Within DFT-r2SCAN, Pt3La3Ca [No. 148] is found to have an average imaginary part of the interband relative permittivity (800–2500 nm) of 34. Within r²SCAN+U, KCu(CO3)F [Pmc21] is found to have a minimum C–O interatomic distance of 1.27 angstrom, a minimum Cu–O interatomic distance of 1.92 angstrom, a minimum Cu–F interatomic distance of 2.00 angstrom and a minimum K–O interatomic distance of 2.70 angstrom. Within DFT-r2SCAN, RuPt2AgAu4 [R-3m] is found to have a theoretical density of 17.26 g/cm3, a nearest-neighbor distance averaged over all atoms of 2.771 angstrom, an a-axis lattice constant of 4.554 angstrom, a unit cell dimension c of 22.28 angstrom and an average Au-site bond length (8 nearest neighbors) of 2.788 angstrom. Within DFT-r2SCAN, CaCo4Sn2Ge4 [I-42m] is found to have a magnitude of the Ge quadrupole coupling constant of 79.8 MHz and a highest ν_NQR(Ge) of 13.3 MHz.